Computed values

Q: What does r²SCAN give for cubic perovskite BaNbO3 (Pm-3m)?
A: The unit-cell volume is 68.92 Å³ and the number of atoms in the cell is 5.

Task: estimate the GGA-PBE result for monoclinic ZrSiO₄ (#4).
Answer: volume of the conventional unit cell (Z = 2) 210.5 Å³

Task: estimate the r²SCAN result for Tc2Be3Zn (P63/mmc).
Answer: conventional cell volume (12 atoms) 126.4 Å³

Q: What does r²SCAN give for Zr6FeZn5 (Immm)?
A: The conventional cell volume (24 atoms) is 434.6 Å³.

Q: What does GFN1-xTB (tight binding) give for ZrTiS4 (P-4m2)?
A: The conventional cell volume (6 atoms) is 111.6 Å³ and the volume per atom is 18.60 Å³.

Q: What does r²SCAN give for orthorhombic CuRhTi₆ (#47)?
A: The volume of the unit cell is 126.4 Å³ and the number of atoms in the cell is 8.

Task: estimate the r²SCAN result for NiPd5 (Cmmm).
Answer: unit cell volume (12 atoms) 172.2 Å³

Task: estimate the r²SCAN result for cubic Ba₂Ge (#225).
Answer: volume of the unit cell (Z = 4) 515.5 Å³ and volume per atom 42.96 Å³